Na2TiWN4 (#82)
functional: WC
unit cell volume: 237.5 Å³
number of formula units Z: 2
volume per atom: 14.84 Å³

K4ZnP2 (#166)
functional: r2SCAN
unit cell volume (hexagonal axes): 716.8 Å³
number of atoms in the cell: 21
volume per atom: 34.14 Å³

Sc3Mg3Pt2 (P-62m)
functional: r2SCAN
unit cell volume: 163.4 Å³
number of atoms in the cell: 8

Hf2Cu2In (#127)
functional: r2SCAN
unit cell volume: 174.6 Å³
number of formula units Z: 2

LaPdNi4 (#65)
functional: PBEsol
unit cell volume: 174.2 Å³
number of atoms in the cell: 12

Pt5Ga2 (#62)
functional: r2SCAN
unit cell volume (Z = 4): 419.4 Å³

Ba2ScPuS6 (P21/c)
functional: r2SCAN+rVV10
unit cell volume (Z = 2): 510.8 Å³
volume per atom: 25.54 Å³

NiC2N2H8(C2O4) (#12)
functional: r2SCAN+rVV10
unit cell volume (38 atoms): 313.1 Å³
volume per atom: 8.240 Å³

vanadium(II) selenide (VSe) (#63)
functional: PBEsol
unit cell volume (Z = 4): 133.8 Å³

Al2SiTe (I-42d)
functional: r2SCAN
unit cell volume (Z = 4): 422.9 Å³

LaYV2O8 (#119)
functional: r2SCAN
unit cell volume: 342.3 Å³
number of atoms in the cell: 24

CeFe8Ni4 (#12)
functional: r2SCAN
unit cell volume (26 atoms): 335.9 Å³
volume per atom: 12.92 Å³